Simulation summary

We ran MACE-MPA-0 (machine-learned potential) on calcite-type nickelous carbonate (remark: not the ground state) and found that its unit cell volume (hexagonal axes, Z = 6) is 275.3 Å³.
We ran DFT-r2SCAN on calcium indium aluminum chloride (CaInAlCl$_{6}$) in P312 and found that its cell volume (9 atoms) is 263.6 Å³.
When B4P3Sb in Amm2 is calculated with DFT-r2SCAN, the volume of the conventional unit cell (Z = 2) is 211.0 Å³.
We ran r2SCAN+rVV10 on O$_{6}$Y$_{2}$ in R$\bar{3}$c and found that its unit-cell volume (hexagonal axes) is 545.8 Å³ and its number of atoms in the cell is 48.
When FeAl6Ge2 in P-62m is calculated with DFT-r2SCAN, the unit cell volume (9 atoms) is 142.1 Å³ and the volume per atom is 15.79 Å³.
We ran rev-vdW-DF2 on AlB$_{2}$N$_{3}$ in Cmcm and found that its unit cell volume (Z = 4) is 225.7 Å³.
We ran DFT-r2SCAN on intermetallic Mg$_{5}$Cu$_{3}$ in Cmmm and found that its volume of the conventional unit cell (Z = 2) is 267.1 Å³.
When intermetallic Al$_{3}$Ag in Pm$\bar{3}$m is calculated with DFT-PBEsol, the cell volume (Z = 1) is 65.64 Å³.
When intermetallic VCr in Pm$\bar{3}$m is calculated with DFT-r2SCAN, the cell volume V is 25.50 Å³, the number of formula units Z is 1 and the volume per atom is 12.75 Å³.
When intermetallic Nb$_{5}$Mo$_{4}$ in P$\bar{3}$m1 is calculated with AM05, the volume of the unit cell (9 atoms) is 147.0 Å³ and the volume per atom is 16.34 Å³.
When C$_{5}$N$_{8}$Si in R$\bar{3}$m is calculated with DFT-PBEsol, the cell volume (hexagonal axes, Z = 3) is 282.9 Å³.
When FeGa$_{2}$NO$_{6}$Sc$_{2}$ in P6$_{3}$mc is calculated with r2SCAN+U, the volume of the unit cell (24 atoms) is 267.6 Å³.
When AlGeS in R$\bar{3}$m is calculated with r2SCAN+D3(BJ), the volume of the conventional unit cell (hexagonal axes) is 395.1 Å³ and the number of formula units Z is 6.
We ran DFT-r2SCAN on TaAl in P21/m and found that its unit-cell volume (4 atoms) is 66.25 Å³ and its volume per atom is 16.56 Å³.
When ZnCdC2O6 in R-3 is calculated with PBE+D3(BJ), the unit cell volume (hexagonal axes) is 318.2 Å³ and the number of formula units Z is 3.
We ran SevenNet-l3i5 (machine-learned potential) on O$_{6}$Si$_{2}$Sn in C2 and found that its volume of the conventional unit cell is 265.8 Å³, its number of atoms in the cell is 18 and its volume per atom is 14.77 Å³.